DFT results

Crystal	Symmetry	Method	Remark	Result
PdPtI4	C2/c, no. 15	optB86b-vdW	-	magnetic moment 0.00 μB per formula unit
CsScO2	Pbca, no. 61	r²SCAN+rVV10	-	magnetic moment per formula unit 0.00 μB
Sm2RhIn	Fm-3m, no. 225	PBE	4f moments left out	total spin moment 0.00 μB per formula unit
AgGa5O8	F-43m, no. 216	r²SCAN+rVV10	-	magnetic moment per formula unit 0.00 μB
ZrScCo4Al2	P4/mmm, no. 123	r2SCAN	another spin order may be lower	total magnetic moment 2.14 μB per formula unit
Mg2AlCr3S8	R-3m, no. 166	r2SCAN	-	total spin moment 0.00 μB per formula unit
LiHoF4	I4_1/a, no. 88	r2SCAN	4f moments left out	total magnetic moment 0.00 μB/formula unit
CsSn6Te8	P-3, no. 147	r²SCAN+rVV10	-	net moment per formula unit 0.00 μB
RbFeF4	P4/mbm, no. 127	r²SCAN+U	-	total magnetic moment per formula unit 0.00 μB
Th3Ni3Bi4	R3m, no. 160	r2SCAN	-	magnetic moment 0.00 μB per formula unit
InAsTe2	R-3m, no. 166	HSEsol	-	net moment 0.00 μB/formula unit
Fe5Se6	C222, no. 21	r2SCAN	-	total spin moment 4.00 μB per formula unit